DFT results

[PBEsol, harmonic] hexagonal Rb₂NaZn₃P₃ (P6̄2m), element: Na: edge ratio ν_high/ν_low of the lowest-frequency vibrational band gap calculated with PBEsol (1 if no gap opens) = 1.51, zero-point vibrational energy calculated with PBEsol = 29.4 meV per atom, S_vib (298 K, PBEsol) = 338.4 J/(mol K), PBEsol harmonic phonon heat capacity CV at 298 K = 210.6 J/(mol K), average Na vibrational frequency (PBEsol) = 85 cm^-1, Na RMS thermal displacement per Cartesian direction at 298 K from PBEsol = 0.267 Å
[PBEsol, harmonic] tetragonal Tm₄IrHg₃ (P4/mmm), element: Ir: edge ratio ν_high/ν_low of the lowest-frequency vibrational band gap calculated with PBEsol (1 if no gap opens) = 1, zero-point vibrational energy calculated with PBEsol = 14.2 meV per atom, S_vib (298 K, PBEsol) = 419.2 J/(mol K), average Ir vibrational frequency (PBEsol) = 51 cm^-1, average force constant of the Ir atoms from DFT-PBEsol = 32 N/m, Ir RMS thermal displacement per Cartesian direction at 0 K from PBEsol = 0.043 Å
[PBEsol, harmonic] tetragonal Li₂OsSi (P4/nmm): edge ratio ν_high/ν_low of the lowest-frequency vibrational band gap calculated with PBEsol (1 if no gap opens) = 1.57, zero-point vibrational energy calculated with PBEsol = 55.2 meV per atom, S_vib (298 K, PBEsol) = 86.8 J/(mol K)
[PBEsol, harmonic] tetragonal K₄OI₂ (I4/mmm), element: K: edge ratio ν_high/ν_low of the lowest-frequency vibrational band gap calculated with PBEsol (1 if no gap opens) = 1.12, zero-point vibrational energy calculated with PBEsol = 20.7 meV per atom, S_vib (298 K, PBEsol) = 322.0 J/(mol K), PBEsol harmonic phonon heat capacity CV at 298 K = 168.7 J/(mol K), average K vibrational frequency (PBEsol) = 107 cm^-1, K RMS thermal displacement per Cartesian direction at 298 K from PBEsol = 0.176 Å
[PBEsol, harmonic] Li2CuCoO4 (R-3m): edge ratio ν_high/ν_low of the lowest-frequency vibrational band gap calculated with PBEsol (1 if no gap opens) = 1, zero-point vibrational energy calculated with PBEsol = 68.4 meV per atom, S_vib (298 K, PBEsol) = 124.8 J/(mol K), PBEsol harmonic phonon heat capacity CV at 298 K = 152.8 J/(mol K)
[PBEsol, harmonic] LiTiAs (Pnma): edge ratio ν_high/ν_low of the lowest-frequency vibrational band gap calculated with PBEsol (1 if no gap opens) = 1.09, zero-point vibrational energy calculated with PBEsol = 51.2 meV per atom, S_vib (298 K, PBEsol) = 69.3 J/(mol K)
[PBEsol, harmonic] CsCuS (Cmcm), element: Cu: edge ratio ν_high/ν_low of the lowest-frequency vibrational band gap calculated with PBEsol (1 if no gap opens) = 1.4, zero-point vibrational energy calculated with PBEsol = 25.6 meV per atom, S_vib (298 K, PBEsol) = 134.4 J/(mol K), PBEsol harmonic phonon heat capacity CV at 298 K = 70.5 J/(mol K), average Cu vibrational frequency (PBEsol) = 148 cm^-1, Cu RMS thermal displacement per Cartesian direction at 298 K from PBEsol = 0.154 Å
[PBEsol, harmonic] beta-brass (CuZn), element: Zn: edge ratio ν_high/ν_low of the lowest-frequency vibrational band gap calculated with PBEsol (1 if no gap opens) = 1, zero-point vibrational energy calculated with PBEsol = 27.6 meV per atom, S_vib (298 K, PBEsol) = 73.0 J/(mol K), PBEsol harmonic phonon heat capacity CV at 298 K = 47.6 J/(mol K), average Zn vibrational frequency (PBEsol) = 155 cm^-1, Zn RMS thermal displacement per Cartesian direction at 298 K from PBEsol = 0.111 Å [experimental value: heat capacity 49.2 J/(mol K) (298 K)]